Compound & Symmetry & Theory & Cell volume V (Z = 2) [Å³] \\
\hline
Bi3Te2Se & P-3m1 & r2SCAN+rVV10 & 398.5 \\